Calculated properties

Crystal & Symmetry & System & Method & Remark & Result \\
\hline
TeAsCl & P6$_3$mc & freestanding sheet, 2 ML & HISS & - & calculated band gap 0.83 eV \\
Ga$_3$AlSbAs$_3$ & Pmm2 & - & PBEsol & doubtful: the gap is so narrow that the bands may be inverted & electron band mass 0.03 m0 \\